First-principles data

C₅H₂Cl₃N [No. 14]
functional: r2SCAN+rVV10
hole mass (along a): 2.2 m_e
hole mass (along b): 6.1 m_e

ZrVF6 [Fm-3m], Zr 3d core level, reference: zirconium, in space group 194
functional: DFT (r2SCAN)
initial state part of the shift: 2.67 eV